DFT results

Q: What does r²SCAN+rVV10 give for K2OsTaO6 (R-3m)?
A: The unit-cell volume (hexagonal axes, Z = 6) is 727.8 Å³ and the volume per atom is 12.13 Å³.